First-principles data

Br3 Cs2 I1 Rb2 in Cmmm
functional: DFT-HSE06
remark: doubtful: it includes the strain energy of another functional's geometry
enthalpy of mixing ΔH_mix from the Cmmm end members Rb₄Br₃I and Cs₄Br₃I: 5.924 meV atom⁻¹